First-principles data

formula & space group & case & functional & remark & work function Φ [eV] \\
\hline
hafnium titanium carbide (Hf$_{2}$TiC$_{2}$) & C2/m & (001) face, 5.9 Å slab & DFT-HSE06 & - & 2.76 \\
Y3FeNi & C2/m & (10-1) surface, no spin & DFT (LDA) & - & 2.86 \\
thulium platinum silicide (TmPt$_{3}$Si$_{2}$) & C2/m & (10-1) face & DFT-r2SCAN & - & 4.65 \\
Mg-Zn-Sn compound Mg$_{3}$Zn$_{2}$Sn & P4/mmm & (110) face, 7.0 Å slab & DFT-r2SCAN & - & 4.00 \\
iron nickel telluride (FeNiTe) & - & Fe-site Mn in a sheet, 1 in every 8 substituted & DFT-r2SCAN & - & 4.21 \\
rhodium hydride (RhH) & Fm-3m & (110) face, outermost layer RhH, subsurface RhH & DFT-r2SCAN & - & 4.53 \\
V-Ni-Cu-Zn compound VNi$_{12}$CuZn$_{2}$ & P4/mmm & (221) face & DFT-r2SCAN & - & 4.93 \\
Y$_{3}$Mg$_{2}$RhIr$_{2}$In(010) surface & Amm2 & outermost layer half a plane of Mg, subsurface Ir & DFT-r2SCAN & - & 3.53 \\
SbSe$_{2}$ & - & Sb-site Bi in a sheet, 1 in every 12 substituted & DFT-r2SCAN & - & 5.45 \\
Ti-Co-Pd compound Ti$_{2}$CoPd & P4/mmm & (102) face, outermost layer Ti$_{2}$CoPd, subsurface Ti$_{2}$CoPd & DFT-r2SCAN & - & 4.04 \\
gallium oxide (GaO) & Imm2 & (110) face, 11.5 Å slab & DFT-r2SCAN & - & 5.23 \\
Mg-Au-Ga compound Mg$_{2}$AuGa$_{8}$ & P4/mmm & (113) face & DFT-r2SCAN & - & 4.12 \\
Rh2VSn & I4/mmm & (112) surface, ending in Rh2VSn over Rh2VSn & DFT-r2SCAN & - & 4.47 \\
ScAu2Al & Fm-3m & (331) surface & DFT-r2SCAN & - & 4.33 \\
Au-Ga compound Au$_{4}$Ga$_{3}$ & I4/mmm & (101) face, outermost layer half a plane of Ga, subsurface Au & DFT-r2SCAN & - & 4.44 \\
hafnium zirconium niobium sulfide (Hf$_{2}$ZrNbS$_{8}$) & Pm & free-standing 2D crystal, 2L & rVV10 & - & 5.60 \\
Sr-Ga-Al compound Sr$_{3}$Ga$_{3}$Al & C2/m & (001) face, outermost layer SrGa, subsurface SrGa, SrGa and Sr & DFT-r2SCAN & - & 2.83 \\
zirconium iron nitride (Zr$_{3}$FeN) & Cmcm & (011) face & DFT-r2SCAN & - & 3.66 \\
ZrTiN2 & R-3m & (10-11) surface, ending in Zr over N & DFT-r2SCAN & - & 3.45 \\
BiZr2O2 & I4/mmm & (101) surface, ending in half a plane of Bi over O & DFT-r2SCAN & - & 3.94 \\
Ba-Pt-Ga compound BaPtGa$_{3}$ & I4mm & (101) face, outermost layer Ga, subsurface Ga and Pt & DFT-r2SCAN & - & 4.35 \\
Pb$_{3}$SbTe$_{2}$(11-23) surface & P-3m1 & - & r2SCAN+rVV10 & - & 4.38 \\
Fe-Au-Zn compound FeAuZn & P4/nmm & (001) face, 9.5 Å slab & DFT-HSE06 & doubtful & 4.38 \\
ordered Ta$_{0.5}$Nb$_{0.5}$N(100) surface & Imm2 & 8.7 Å slab & r2SCAN+rVV10 & - & 4.86 \\
β-Nb$_{2}$C(10-10) surface & - & - & DFT-r2SCAN & - & 3.28 \\
lithium gold phosphide (LiAuP$_{2}$) & C2/m & (010) face, 14.5 Å slab & DFT-PBEsol & - & 4.86 \\
zinc titanium nitride (ZnTi$_{6}$N$_{4}$) & Cmcm & (001) face, outermost layer Ti, subsurface N & DFT-r2SCAN & - & 3.48 \\
zirconium iron germanide (ZrFe$_{6}$Ge$_{6}$) & P6/mmm & (0001) face, outermost layer half a plane of Ge, subsurface Ge & DFT-r2SCAN & - & 5.13 \\
Ti-Rh compound TiRh & P4/mmm & (001) face, outermost layer Ti, subsurface Rh & DFT-r2SCAN & - & 3.71 \\
aluminum tin sulfide (AlSnS$_{2}$) & R-3m & (11-20) face, 3.5 Å slab & SCAN+rVV10 & - & 5.06 \\
Cs$_{3}$W$_{2}$Si$_{2}$N$_{8}$(110) surface & I-42d & - & DFT-r2SCAN & - & 3.99 \\
copper germanide (Cu$_{7}$Ge) & Fm-3m & (111) face, outermost layer 4 Cu, subsurface Cu$_{3}$Ge & DFT-r2SCAN & - & 4.96 \\